Simulation summary

Q: What does r2SCAN+rVV10 give for trigonal GeO2 (10-10) grown on trigonal MgBr2 (0001)?
A: The smallest cross-interface atomic separation is 1.88 Å.

Q: What does r2SCAN+rVV10 give for bct In (001) grown on tetragonal PdSe (100)?
A: The smallest cross-interface atomic separation is 2.64 Å and the interface dipole potential step ΔV is -1.10 eV.